[r2SCAN] CuPtAsO6 [P-31c]: distance to the convex hull = 68 meV per atom, E_coh = 4.10 eV atom⁻¹, DOS(E_F) = 0.33 per eV per atom, band value of the electronic specific heat coefficient = 6.93 mJ/(mol K²), density ρ = 7.82 g cm⁻³, formation energy E_f calculated with spin–orbit coupling (SOC) = -0.831 eV atom⁻¹
[PBEsol+DMFT] Ni2Ga2S5 [P6_3/mmc]: γ_el = 12.330 mJ/(mol K²)
[r2SCAN] ScAuGa [P-6m2]: distance to the convex hull = 0.0 meV per atom, E_coh = 4.23 eV atom⁻¹, DOS(E_F) = 0.30 per eV per atom, band value of the electronic specific heat coefficient = 2.13 mJ/(mol K²), density ρ = 9.42 g cm⁻³, formation energy E_f calculated with spin–orbit coupling (SOC) = -0.832 eV atom⁻¹
[r2SCAN] Ti3Ni2Pd2As4 [Pm]: distance to the convex hull = 12 meV per atom, E_coh = 4.66 eV atom⁻¹, DOS(E_F) = 0.20 per eV per atom, band value of the electronic specific heat coefficient = 5.3 mJ/(mol K²), density ρ = 7.51 g cm⁻³
[PBEsol+DMFT] Rh [Fm-3m]: γ_el = 3.741 mJ/(mol K²); vs observed: Sommerfeld coefficient = 4.7 mJ/(mol K²) (fcc)
[r2SCAN+U] LiVPO4 [Cmcm]: S_vib(50 K) = 2.8 J/(mol K), S_vib(100 K) = 18.2 J/(mol K), S_vib(200 K) = 60.9 J/(mol K), S_vib(298 K) = 101.5 J/(mol K), S_vib(600 K) = 196.7 J/(mol K), S_vib(1000 K) = 277.9 J/(mol K)
[r2SCAN] Y5Rh4Cu [P4/mmm]: distance to the convex hull = 12 meV per atom, E_coh = 5.37 eV atom⁻¹, DOS(E_F) = 0.49 per eV per atom, band value of the electronic specific heat coefficient = 11.6 mJ/(mol K²), density ρ = 7.58 g cm⁻³
[r2SCAN] SrAuGa4 [Cmcm]: distance to the convex hull = 112 meV per atom, E_coh = 3.15 eV atom⁻¹, DOS(E_F) = 0.24 per eV per atom, band value of the electronic specific heat coefficient = 3.36 mJ/(mol K²), density ρ = 7.67 g cm⁻³, formation energy E_f calculated with spin–orbit coupling (SOC) = -0.402 eV atom⁻¹
[PBEsol+DMFT] orthorhombic Mo2C, (100) biaxial strain, ε = +0.5%: γ_el = 3.996 mJ/(mol K²); vs observed: unstrained Mo2C (alpha-Mo2C, orthorhombic, Pbcn): Sommerfeld coefficient = 6.81 mJ/(mol K²) (polycrystal, nominal composition Mo0.65C0.35, calorimetry)
[PBEsol+DMFT] SrCa3Ru4P4 [I4mm]: γ_el = 16.76 mJ/(mol K²)
[r2SCAN] Al2SeO6 [Pnnm]: S_vib(50 K) = 1.8 J/(mol K), S_vib(100 K) = 12.6 J/(mol K), S_vib(200 K) = 54.0 J/(mol K), S_vib(298 K) = 101.7 J/(mol K), S_vib(600 K) = 224.1 J/(mol K), S_vib(1000 K) = 329.4 J/(mol K)
[PBEsol+DMFT] V6IrCo [I4/mmm]: γ_el = 33.432 mJ/(mol K²)
[r2SCAN] CuInCr4Se8 [F-43m]: heat capacity at constant volume (50 K) = 94 J/(mol K), heat capacity at constant volume (100 K) = 214 J/(mol K), heat capacity at constant volume (200 K) = 304 J/(mol K), heat capacity at constant volume (298 K) = 328 J/(mol K), heat capacity at constant volume (600 K) = 343 J/(mol K), heat capacity at constant volume (1000 K) = 347 J/(mol K)
[PBEsol+DMFT] Ni4Au3 [I4/mmm]: γ_el = 84.07 mJ/(mol K²)
[PBEsol+DMFT] MoWS6 [C2/m]: γ_el = 13.728 mJ/(mol K²)
[PBEsol+DMFT] PtSn2Nb2S10 [P-3m1]: γ_el = 15.21 mJ/(mol K²)
[r2SCAN] Sr2CuAu6Sn [C2/m]: distance to the convex hull = 89 meV per atom, E_coh = 3.58 eV atom⁻¹, DOS(E_F) = 0.33 per eV per atom, band value of the electronic specific heat coefficient = 7.9 mJ/(mol K²), density ρ = 10.73 g cm⁻³, formation energy E_f calculated with spin–orbit coupling (SOC) = -0.450 eV atom⁻¹
[PBEsol] Ba5SSe4 [Immm]: lowest zone-center optical phonon frequency (negative if imaginary) = 49.39 cm⁻¹, average linear thermal expansion coefficient at 300 K = 13.36 ppm/°C, macroscopic Grüneisen parameter at 300 K = 1.421, isobaric heat capacity at 300 K = 248.1 J/(mol K), absolute entropy at 298.15 K = 447.4 J/(mol K)
[r2SCAN] Y2Ni7P4 [Pmn2_1]: distance to the convex hull = 0.0 meV per atom, E_coh = 5.12 eV atom⁻¹, DOS(E_F) = 0.54 per eV per atom, band value of the electronic specific heat coefficient = 16.5 mJ/(mol K²), density ρ = 6.92 g cm⁻³
[r2SCAN] Y2ScIn [Imm2]: distance to the convex hull = 60 meV per atom, E_coh = 3.98 eV atom⁻¹, DOS(E_F) = 0.94 per eV per atom, band value of the electronic specific heat coefficient = 8.88 mJ/(mol K²), density ρ = 5.03 g cm⁻³
[r2SCAN, harmonic, at constant volume] PtSe [P4_2/mmc]: constant-volume heat capacity at 298 K (r2SCAN, harmonic approximation) = 46.6 J/(mol K)
[r2SCAN] Mn5Pd15B [P4/mmm]: distance to the convex hull = 45 meV per atom, E_coh = 4.35 eV atom⁻¹, DOS(E_F) = 0.62 per eV per atom, band value of the electronic specific heat coefficient = 30.7 mJ/(mol K²), density ρ = 10.11 g cm⁻³
[r2SCAN] SrNiGa6 [P4/mmm]: distance to the convex hull = 21 meV per atom, E_coh = 3.35 eV atom⁻¹, DOS(E_F) = 0.25 per eV per atom, band value of the electronic specific heat coefficient = 4.64 mJ/(mol K²), density ρ = 6.41 g cm⁻³
[PBEsol] InAlS2 [C2/c]: lowest zone-center optical phonon frequency (negative if imaginary) = 20.44 cm⁻¹, average linear thermal expansion coefficient at 300 K = 11.54 ppm/°C, macroscopic Grüneisen parameter at 300 K = 0.413, isobaric heat capacity at 300 K = 89.64 J/(mol K), absolute entropy at 298.15 K = 139.96 J/(mol K)